When HfN2Zr in P-6m2, No. 187 is calculated with DFT (LDA), the conventional cell volume (4 atoms) is 45.12 Å³.

When Cu2MgO4 in R-3m is calculated with r²SCAN+rVV10, the conventional cell volume (hexagonal axes) is 201.2 Å³, the number of formula units Z is 3 and the volume per atom is 9.580 Å³.

When post-perovskite CaO3Pt is calculated with DFT (r2SCAN), the conventional cell volume is 228.4 Å³, the number of atoms in the cell is 20 and the volume per atom is 11.42 Å³.

We ran DFT (r2SCAN) on BaMg3O12TlV3 in C2/c, No. 15 and found that its conventional cell volume is 1051 Å³ and its number of atoms in the cell is 80.